Simulation summary

compound	symmetry	theory	remark	result
SrCuScTeS₂	Cmcm	r²SCAN	elastically unstable	elastic tensor component C11 136 GPa; elastic tensor component C12 32.7 GPa; elastic tensor component C13 14.6 GPa; elastic tensor component C22 72.2 GPa; elastic tensor component C23 18.0 GPa; elastic tensor component C33 91.1 GPa
M-type ytterbium orthotantalate	-	r²SCAN	-	elastic tensor component C11 297 GPa; elastic tensor component C12 92.2 GPa; elastic tensor component C13 160 GPa; elastic tensor component C22 256 GPa; elastic tensor component C23 94.1 GPa; elastic tensor component C33 297 GPa
CaMg₆VO₈	P4/mmm	r2SCAN+U	-	elastic tensor component C11 308 GPa; elastic tensor component C12 78.6 GPa; elastic tensor component C13 83.9 GPa; elastic tensor component C33 317 GPa; elastic tensor component C44 121 GPa; elastic tensor component C66 124 GPa
Sc4CoIr2	R-3m	r²SCAN	-	elastic tensor component C11 178 GPa; elastic tensor component C12 82.8 GPa; elastic tensor component C13 91.6 GPa; elastic tensor component C33 164 GPa; elastic tensor component C44 58.5 GPa; elastic tensor component C14 15.9 GPa
SrCa2Ir	Cmcm	r²SCAN	-	elastic tensor component C11 64.1 GPa; elastic tensor component C12 27.5 GPa; elastic tensor component C13 29.6 GPa; elastic tensor component C22 25.0 GPa; elastic tensor component C23 16.2 GPa; elastic tensor component C33 56.0 GPa
PdV2O6	C2/c	r²SCAN	-	elastic tensor component C46 -11.0 GPa
BiCrGeO5	P-1	r2SCAN+U	-	elastic tensor component C44 59.4 GPa; elastic tensor component C55 74.0 GPa; elastic tensor component C66 79.4 GPa; elastic tensor component C14 -11.9 GPa; elastic tensor component C15 26.9 GPa; elastic tensor component C16 -25.1 GPa
Pd₆AlGe	P4/mmm	r²SCAN	-	elastic tensor component C11 216 GPa; elastic tensor component C12 164 GPa; elastic tensor component C13 160 GPa; elastic tensor component C33 217 GPa; elastic tensor component C44 76.5 GPa; elastic tensor component C66 80.4 GPa